First-principles data

With r2SCAN meta-GGA, we obtain for SrPtAgGa<sub>2</sub> (space group P4/nmm) a unscreened plasma energy of free electrons of 4.89 eV, a least unscreened plasma energy over polarisations of 3.99 eV, a lowest plasmon of 12.00 eV, a plasmonic quality −ε1/ε2 at 633 nm of 0.79, a sunlight absorbed by an opaque piece of 31 % and a daylight through a 10 nm film of 33 %.